SnSr<sub>4</sub>Te<sub>5</sub> (space group I4/mmm) by HSE06 hybrid DFT → unit cell volume (20 atoms) 731.0 Å³
Li2AgAsSeS3 (space group Cm) by r2SCAN meta-GGA → unit cell volume (Z = 2) 348.1 Å³
ZnCdSe<sub>2</sub> (space group P-4m2) by PBEsol+D3 → unit cell volume 97.13 Å³, number of atoms in the cell 4, volume per atom 24.28 Å³
Zn<sub>2</sub>Ba<sub>2</sub>O<sub>2</sub>SeTe (space group P3m1) by PET-OMat-S (machine-learned potential) → unit cell volume 203.1 Å³, number of atoms in the cell 8
Np<sub>3</sub>YH<sub>8</sub> (space group Pm-3m) by DFT (PBEsol) → unit cell volume (12 atoms) 137.6 Å³, volume per atom 11.46 Å³
AlIn<sub>3</sub>O<sub>6</sub> (space group P-6m2) by DFT (PBEsol) → unit cell volume 121.6 Å³, number of formula units Z 1
Ni<sub>3</sub>Cs<sub>2</sub>S<sub>4</sub> (space group Fmmm) by DFT (PBE) → unit cell volume 928.4 Å³, number of atoms in the cell 36
MgAl(BO3)(CO3) (space group R3) by r2SCAN+rVV10 → unit cell volume (hexagonal axes, Z = 3) 258.6 Å³